DFT results

GaAl4N2P3 (I-4m2) / r2SCAN+D4 / unit cell volume: 311.4 Å³ / number of atoms in the cell: 20